{"formula": "Al₂ZrHf₂", "sg": "No. 127", "xc": "r²SCAN", "average Bader volume of Hf [Å³]": 18.8, "average Bader volume of Zr [Å³]": 19.4, "average Bader volume of Al [Å³]": 21.3}